Calculated properties

## YSrBa2 (Cmmm, #65)
r2SCAN meta-GGA results
cell volume: 405.1 Å³
number of atoms in the cell: 8
volume per atom: 50.64 Å³

## Ta3Si2 (I-42m, #121)
r2SCAN meta-GGA results
cell volume (30 atoms): 486.9 Å³
volume per atom: 16.23 Å³